1. SrZnO2 (strontium zinc oxide) [R-3m]: r2SCAN meta-GGA shear modulus μ 13.8 GPa, Young's modulus 38.7 GPa, ν 0.40, volumetric mass density 4.10 g/cm³, hydrostatic bulk modulus 59.7 GPa, universal elastic anisotropy index 12